Simulation summary

Task: estimate the r2SCAN meta-GGA result for Ba4AgAu3 [Pmm2].
Answer: interband contribution to ε_2 at 0.5 eV 26, interband contribution to ε_2 at 0.75 eV 22, interband contribution to ε_2 at 1 eV 18, interband contribution to ε_2 at 1.25 eV 18, interband contribution to ε_2 at 1.5 eV 13 and interband contribution to ε_2 at 2 eV 6.4

Q: What does DFT (PBEsol) give for ordered Mg₀.₅Hg₀.₅S₀.₇₅Se₀.₂₅ [R3m] (biaxially strained by -3% in the (11-20) plane)?
A: The min. optical phonon freq. at Γ (imag. as negative) is 17.43 cm-1.

Task: estimate the r2SCAN with HSE06 band edges result for La on Ca's site in Ca2LaNbO6 [R3] (site 3a at 0 0 0, in the growth that favours it most) (remark: further charges may be stable).
Answer: defect formation energy at mid-gap -0.94 eV

Q: What does r2SCAN+rVV10 give for HfSn₂S₄Se₂ [P-3m1]?
A: The min. optical phonon freq. at Γ (imag. as negative) is 19.71 cm-1.

Q: What does r2SCAN+rVV10 with HSE06 band edges give for Pnnm NiSb2(101) on R-3m CuInO2(01-12) (remark: this method failed a lab check: a barrier's change between two metals on one substrate)?
A: The E_c − E_F at the interface is 0.59 eV and the E_F − E_v at the interface is 1.10 eV.

Q: What does r2SCAN+U give for Co₂MnV₃(PO₄)₆ [P1]?
A: The closest P–O contact distance is 1.49 Å, the closest V–O contact distance is 1.82 Å, the closest Mn–O contact distance is 1.88 Å and the closest Co–O contact distance is 2.05 Å.

Q: What does HSE06 hybrid DFT give for Na₂ZnGe₂S₆ [Cc] (remark: it relaxed far from the starting structure)?
A: The E_form is -0.81 eV atom⁻¹.

Q: What does DFT (PBEsol) give for V2Co3Ni [Cmmm]?
A: The min. optical phonon freq. at Γ (imag. as negative) is 149.5 cm-1.